First-principles data

formula  space group  theory  remark  net magnetic moment [μB/formula unit]
CdAl2SiN4  No. 7  r2SCAN+rVV10  -  0.00
orthorhombic Fe3B  -  r2SCAN  -  7.15
Sr2MnSb2  Pnma  r2SCAN+rVV10  -  0.00
K3CoF6  No. 225  rSCAN  other calculations of this phase find no net moment  4.0
MoCo3  No. 139  PBEsol  another spin order may be lower  1.65
Zr2GaO  No. 194  r2SCAN  -  0.00
CrRh3Se4  No. 215  r2SCAN  -  0.00
MnGaGe  No. 129  MS-PBEl  other calculations of this phase find no net moment  2.33
CsLi2CeCl6  No. 148  PBEsol  -  1.0
FeSCl7  No. 1  LDA  another spin order may be lower  5.00
LiSnBi3  No. 166  r2SCAN+rVV10  -  0.00
Li4NH  No. 88  HSE06  -  0.00
HfZr3C2  No. 160  r2SCAN  -  0.00
Ti2Ag3  Cmcm  PBEsol  another spin order may be lower  1.88
Zn2SbI  I-42d  r2SCAN  -  0.00
Ba12Au6Sn  No. 204  r2SCAN  -  0.29
Nb3Au  Pm-3n  r2SCAN  the magnetic order is undecided  0.7
Eu2O2S  P-3m1  PBEsol+SOC  -  11.92
ZnBe2N2  No. 164  HSE06  -  0.00
Cu2BeSnS4  No. 121  r2SCAN  -  0.00
BaInO2Cl  No. 187  r2SCANh  -  0.00
Ca3CuN2S  No. 123  HSE06  another spin order may be lower  1.00
FeF3  No. 65  r2SCAN+U  -  0.00
LuAlN2  No. 166  HSEsol  -  0.00
Pb4Sb3  No. 166  rev-vdW-DF2  -  0.00
Ta2S  No. 57  LDA  -  0.00
La2YMoO6  No. 1  PBEsol  not the ground state  3.0
FeCo3Au3  No. 8  HSE06  another spin order may be lower  9.11
Sr2La2O5  No. 63  r2SCAN+rVV10  -  0.00
CsZr9O6N6  No. 189  r2SCAN  -  0.00
MnFePt6  No. 139  r2SCAN  -  0.00
Mn6CoPtNi4  No. 38  r2SCAN  another spin order may be lower  28.73